Computed values

BaZrO3 (R-3) by rigid-ion Morse (force field) -> unit cell volume (hexagonal axes) 505.9 Å³, number of atoms in the cell 30, volume per atom 16.86 Å³
Sr₂TaNbO₇ (No. 38) by SevenNet-l3i5 (machine-learned potential) -> cell volume V (44 atoms) 638.8 Å³, volume per atom 14.52 Å³
CdSc₂S₄ thiospinel by r²SCAN -> unit cell volume 1251 Å³, number of atoms in the cell 56, volume per atom 22.34 Å³
cubic perovskite strontium chromite by r²SCAN -> volume of the unit cell (5 atoms) 55.35 Å³
BaAu3Si (Pm-3m) by OFR2 -> cell volume (Z = 1) 118.9 Å³
CeFeNi₄ (No. 65) by r²SCAN -> unit-cell volume 166.4 Å³, number of formula units Z 2
Rb₂PdI₂Br₄ (No. 139) by r²SCAN+rVV10 -> unit-cell volume 601.4 Å³, number of atoms in the cell 18, volume per atom 33.41 Å³
Cs₃MnCl₅ (No. 140) by r²SCAN+U -> unit cell volume (36 atoms) 1276 Å³, volume per atom 35.44 Å³
Zn (zinc) (No. 12) by r²SCAN -> unit cell volume (6 atoms) 86.78 Å³
CaCuGa₂Si (No. 44) by GGA-PBEsol -> unit cell volume 173.1 Å³, number of atoms in the cell 10
CsZr₉Se₁₂ (No. 189) by r²SCAN -> cell volume V 571.1 Å³, number of formula units Z 1, volume per atom 25.96 Å³
Fe₂Cr₄O₁₅ (No. 1) by r²SCAN+U+rVV10 -> conventional cell volume 309.1 Å³, number of atoms in the cell 21, volume per atom 14.72 Å³
NiHf₂O₅ (No. 9) by r²SCAN+U -> unit cell volume 373.4 Å³, number of atoms in the cell 32
V₅Se₄ (No. 87) by PET-OMat-S (machine-learned potential) -> cell volume V (Z = 2) 289.0 Å³, volume per atom 16.06 Å³
IrPt (No. 166) by DFT-LDA -> unit cell volume (hexagonal axes, 6 atoms) 85.59 Å³
B2 NbRu by DFT-LDA -> cell volume (2 atoms) 30.58 Å³